r2SCAN with hybrid band edges run on Si–a-Nb₀.₈Ga₀.₂O₂.₃ interface (remark: a learned potential made the glass; this method failed its lab check) finished: electron barrier = 0.41 eV, hole barrier = 4.07 eV
r2SCAN+rVV10 run on PtSeS (R3̄m) finished: elastic constant (C11) = 164 GPa, elastic constant (C12) = 56.1 GPa, elastic constant (C13) = 22.4 GPa, elastic constant (C33) = 27.3 GPa, elastic constant (C44) = 10.3 GPa, elastic constant (C14) = 2.5 GPa
SCAN run on Sn₂AgAuCo (P3m1) finished: density of states within about 0.4 eV of the Fermi level = 0.383 states/eV per atom, spin polarisation near the Fermi level = -21.02 %, largest spin moment on one atom = 0.555 μB
DFT (PBEsol) run on Co₄CuTa (F4̄3m) finished: lowest optical phonon at the zone centre (negative if imaginary) = 113.7 cm⁻¹
SevenNet-l3i5 (machine-learned potential) run on NiPdPtCr (P2/m), +1.6% biaxial strain parallel to (010) finished: volume = 13.8 Å³ per atom
r2SCAN meta-GGA run on RuCo₈ (I4/mmm) finished: elastic constant C44 = 150.8 GPa, largest spin moment on one atom = 1.998 μB, Poisson's ratio (Hill average) = 0.307, longitudinal speed of sound in a polycrystal = 6.067 km/s, transverse speed of sound in a polycrystal = 3.203 km/s, elastic Debye temperature = 474.9 K
r2SCAN+rVV10 run on VTl₄Se₄ (I4̄2m) finished: field gradient Vzz (V) = -1.95 ×10²¹ V/m², field gradient's asymmetry (V) = 0.00, quadrupole coupling size (V) = 2.45 MHz, highest NQR line (V) = 0.524 MHz, field gradient Vzz (Se) = -6.32 ×10²¹ V/m², field gradient's asymmetry (Se) = 0.34
r2SCAN+rVV10 run on Al2SnBr8 (C2/m) finished: energy of formation = -1.12 eV per atom
r2SCAN shifted to the HSE06 gap run on NpBa₂O₅ (C2/c) finished: refractive index at long wavelengths = 1.93, electronic permittivity = 3.74, refractive index at 589 nm = 1.97, birefringence at long wavelengths = 0.081, birefringence at 589 nm = 0.080, Abbe number = 36
HSE03 run on ordered Mg₂Sn₀.₅Si₀.₅O₄ (P3m1) finished: calculated band gap = 4.51 eV
r2SCAN+rVV10 run on C₁₄H₁₂N₄O₃ (P1̄) finished: elastic constant (C24) = 1.2 GPa, elastic constant (C25) = -1.1 GPa, elastic constant (C26) = 0.4 GPa, elastic constant (C34) = -4.6 GPa, elastic constant (C35) = -3.8 GPa, elastic constant (C36) = -0.1 GPa
HSE06 hybrid DFT run on SnSi2 (I41/amd), -2.25% biaxial strain in the (001) plane finished: calculated band gap = 0.57 eV
r2SCAN meta-GGA run on Y3Fe2Ru4 (P-1) finished: electrons per atom (filled shells, Y 4d) = 2.1, band centre from the Fermi level (filled shells, Y 4d) = -2.20 eV, electrons per atom (filled shells, Fe 3d) = 6.6, band centre from the Fermi level (filled shells, Fe 3d) = -2.82 eV, electrons per atom (filled shells, Ru 4d) = 7.4, band centre from the Fermi level (filled shells, Ru 4d) = -2.36 eV
r2SCAN+rVV10 run on Pu₂YK₃S₆ (C2/m) finished: mean Bader charge (K) = 0.80 e, mean Bader charge (Y) = 2.03 e, mean Bader charge (Pu) = 1.83 e, mean Bader charge (S) = -1.35 e
r2SCAN meta-GGA run on LaPd2In3 (P6/mmm) finished: plasma frequency = 5.51 eV, rms Fermi velocity = 7.58 ×10⁵ m/s, resistivity times mean free path = 13.0 ×10⁻¹⁶ Ω m², lowest plasma frequency = 5.09 eV, highest plasma frequency = 5.70 eV, resistivity times mean free path along best axis = 12.1 ×10⁻¹⁶ Ω m²
r2SCAN meta-GGA run on GaZn₃Ca₂Ge₄ (P4̄m2) finished: quadrupole coupling size (Ga) = 17.5 MHz, highest NQR line (Ga) = 8.75 MHz